Computed values

fluorite-type cobalt disilicide [#225] (+4.5% shear, axes [110] and [001]) was studied in LDA (remark: without LO-TO splitting), where its maximum zone-center phonon frequency (no LO-TO splitting) equals 362 cm⁻¹. WO(PO4) [Fddd] was studied in r2SCAN+U, where its conduction-band density-of-states effective mass equals 2.5 m_e, its effective density of states in the conduction band at 300 K equals 9.8e+19 cm^-3, its energy difference from the first conduction band to the next with the same spin equals 0.15 eV, its hole effective mass equals 2.6 m_e, its hole density-of-states effective mass equals 4.6 m_e and its valence band effective density of states N_v at 300 K equals 2.5e+20 cm^-3. Ni2Mn3RhFe2 [#160] was studied in PBEsol (remark: doubtful), where its ΔE_f equals 0.04 eV per atom. Within HSE06, Na2HgGeSe4 [I-42m] is found to have a computed band gap of 2.05 eV. Within PBEsol, Pb4SSe2Te [P4/mmm] (+1% biaxial strain in the (001) plane, other dimensions held) is found to have a softest optical mode frequency at q = 0 (negative if unstable) of -60.06 cm⁻¹. Within r2SCAN+rVV10, hexagonal Hf5Ge3(10-10) grown on hexagonal Al5C3N(0001) is found to have a shortest interfacial contact distance of 2.51 Å and an interfacial dipole shift of 0.987 eV. Within r2SCAN+rVV10, orthorhombic InPO4(011) grown on tetragonal Sr4As2O(001) is found to have a work of separation (WoS) of 1.33 J m⁻² and a shortest interfacial contact distance of 2.29 Å. Within r2SCAN, Sc4ZnSnN2 [P-6m2] is found to have a density of states at the Fermi energy including spin-orbit interaction of 0.58 per eV per atom. AlCuSr [#12] was studied in r2SCAN, where its imaginary part of the interband dielectric function at 0.5 eV equals 54, its imaginary part of the interband dielectric function at 0.75 eV equals 43, its imaginary part of the interband dielectric function at 1 eV equals 29, its imaginary part of the interband dielectric function at 1.25 eV equals 23, its imaginary part of the interband dielectric function at 1.5 eV equals 20 and its imaginary part of the interband dielectric function at 2 eV equals 13. Within r2SCAN, InCa3 [#63] is found to have a ΔE_f of -0.32 eV per atom. SnCu2Sc2 [#65] was studied in r2SCAN, where its ε_1 at 633 nm equals -0.61 and its ε_2 at 633 nm equals 17. Within r2SCAN, the (110) surface of Sr2CaSn5 [Cmcm] (ending in Sn over Sn and 2 Sr) is found to have a surface energy σ of 0.51 J m⁻². Within r2SCAN+U, Na4BaCu3F12 [Im-3] is found to have a Cu quadrupolar asymmetry parameter η_Q of 0.20, an abs(C_Q) for Cu of 76.6 MHz, a highest pure quadrupole resonance frequency of copper of 38.5 MHz, an electric field gradient (EFG) V_zz at fluorine nuclei of 8.45 ×10²¹ V/m² and a F quadrupolar asymmetry parameter η_Q of 0.07. Within r2SCAN with HSE06 band edges, the point defect Va_O in trirutile-type magnesium ditantalate (Wyckoff 8j, x = 0.3, y = 0.3, z = 0.32) (remark: further charges may be stable) is found to have a ZPL position for hole capture by a center of charge +1 of 3.60 eV, a lattice relaxation energy for hole capture by the +1 charge state of 1.05 eV, an average phonon energy for hole capture in charge state +1 of 69 meV, a lower bound on the HR factor for hole capture at charge +1 of 15.1, a classical activation barrier to radiationless hole capture at a centre of charge +1 of 1.55 eV and a luminescence band maximum for radiative capture of a hole by the defect with charge +1 of 2.55 eV. Within r2SCAN, Al2Ni8As [#71] is found to have a reflectivity for light of wavelength 450 nm of 49 %, a reflectivity for light of wavelength 550 nm of 56 %, a reflectivity for light of wavelength 633 nm of 60 % and a reflectivity for light of wavelength 650 nm of 61 %. Within r2SCAN+rVV10, RbBiMnTe3 [P21/m] is found to have a hull distance of 10 meV atom⁻¹, a cohesion energy of 3.08 eV per atom, a ρ of 5.47 g/cm3 and a formation enthalpy with spin-orbit coupling of -0.640 eV per atom.